Simulation summary

According to hybrid DFT (HSE06), EuCrAmSnO6 in F-43m has a theoretical gap of one spin of 3.65 eV.
At the r2SCAN+rVV10 level, a chemically disordered alloy of Bi2Te1.467Se1.533 in R-3m, rhombohedral shows a formation energy of -0.34 eV per atom.